{"compound": "calcium vanadium oxide CaV2O4", "space_group": "C2221", "method": "r²SCAN+U", "highest phonon frequency [cm-1]": 656, "highest longitudinal phonon frequency at gamma [cm-1]": 652, "mean phonon frequency [cm-1]": 367, "Debye temperature of the mean phonon frequency [K]": 705, "widest phonon gap [cm-1]": 0, "zero point energy [meV/atom]": 68.3}
{"compound": "LaIrSbO6", "space_group": "P312", "method": "r²SCAN", "lattice constant a [Å]": 5.304, "lattice constant c [Å]": 5.164, "density [g/cm³]": 7.245, "mean distance to the nearest neighbour [Å]": 2.055, "shortest distance from Sb to its first shell of neighbours [Å]": 2.006, "longest distance from Sb to its first shell of neighbours [Å]": 2.006}
{"compound": "CuCrTeO6", "space_group": "P42nm", "system": "at 600 K", "method": "r²SCAN", "frequency below which heat is carried in 100 nm grains (50%) [cm-1]": 106, "frequency below which heat is carried in 100 nm grains (90%) [cm-1]": 233}
{"compound": "beryllium telluride BeTe", "space_group": "P-3m1", "experiment": "BeTe (zinc blende, F-43m): smallest direct gap = 4.1 eV (300 K, optical reflection)", "method": "B1WC", "calculated smallest direct gap [eV]": 3.595}
{"compound": "intermetallic Fe2CoRh", "space_group": "P4/mmm", "method": "r²SCAN", "mean Bader basin volume (Fe) [Å³]": 10.7, "mean Bader basin volume (Co) [Å³]": 12.3, "mean Bader basin volume (Rh) [Å³]": 16.4}
{"compound": "(111)-oriented intermetallic TiW7 surface", "space_group": "P4/mmm", "method": "r²SCAN", "surface energy [J/m²]": 3.8}
{"compound": "cadmium tin selenide CdSn3Se4", "space_group": "P4/mmm", "method": "HSE", "lowest optical phonon at the zone centre (negative if imaginary) [cm⁻¹]": -43.96}
{"compound": "CeCdAsN", "space_group": "P4/nmm", "method": "r²SCAN", "electrons per atom (filled shells, Ce 5d)": 1.7, "band centre from the valence band top (filled shells, Ce 5d) [eV]": -3.24, "electrons per atom (filled shells, Ce 4f)": 1.0, "band centre from the valence band top (filled shells, Ce 4f) [eV]": -1.81, "electrons per atom (filled shells, Cd 4d)": 10, "band centre from the valence band top (filled shells, Cd 4d) [eV]": -9.39}
{"compound": "Pb2(PO4)I", "space_group": "P21/c", "method": "r²SCAN", "nearest neighbours (P–O) [Å]": 1.53, "nearest neighbours (Pb–O) [Å]": 2.40, "nearest neighbours (Pb–I) [Å]": 3.29}
{"compound": "gamma-Ge3N4", "space_group": "Fd-3m", "system": "+3% uniaxial strain along [111]", "method": "GGA-PBEsol", "energy relative to the unstrained cell [meV/atom]": 13.68, "uniaxial stress, positive in tension [GPa]": 14.46}
{"compound": "Sr3Ca3Au4", "space_group": "Amm2", "method": "r²SCAN", "absorption of a small sphere in water (400 to 700 nm) [μm²/μm³]": 52, "absorption of a small sphere in water (700 to 1350 nm) [μm²/μm³]": 5.3}
{"compound": "Ag3Al2Si3BO12", "space_group": "P21", "method": "HSE", "calculated least direct gap [eV]": 4.09, "calculated band gap with spin-orbit coupling [eV]": 4.05, "density [g/cm³]": 4.24, "energy above competing phases [meV/atom]": 20}
{"compound": "intermetallic V2PdGa", "space_group": "P4/mmm", "method": "MACE-MPA-0 (machine-learned potential)", "lowest optical phonon at the zone centre (negative if imaginary) [cm⁻¹]": 110.6}
{"compound": "intermetallic SrMg5Bi4", "space_group": "P-3m1", "method": "HSE", "calculated band gap [eV]": 0.6}
{"compound": "Ca4AsTe2Cl", "space_group": "P2/m", "method": "r²SCAN+rVV10", "electron density of states mass [m_e]": 0.54, "effective density of conduction states at 300 K [per cm³]": 1e+19, "distance to the next conduction band [eV]": 0.00, "hole mass [m_e]": 0.58, "hole density of states mass [m_e]": 0.93, "effective density of valence states at 300 K [per cm³]": 2.3e+19}
{"compound": "intermetallic Pt4AuZn", "space_group": "P4/mmm", "method": "r²SCAN", "interband ε2 (3 eV)": 11, "interband ε2 (5 eV)": 5.9}